| Formula | Symmetry | Case | Theory | Remark | Defect formation energy at mid-gap [eV] |
|---|---|---|---|---|---|
| W2La2O9 | #2 | N dopant on an O site, site 2i at 0.49 0.15 0.72, in the growth that favours it most | r2SCAN with HSE06 band edges | further charges may be stable | 2.16 |